compound  symmetry  theory  result  observed
Li2ZnGeS4  Pc  r2SCAN  convex hull distance ΔE_hull 0.0 meV per atom; atomization energy per atom 3.58 eV/atom; density 2.90 g/cm3  Li2ZnGeS4 (α, orthorhombic): density 2.922 g/cm³ (X-ray density)
Li4AgAl  Immm, orthorhombic  r2SCAN  average net Bader charge per Li atom 0.84 e; average net Bader charge per Ag atom -2.07 e; average net Bader charge per Al atom -1.29 e  -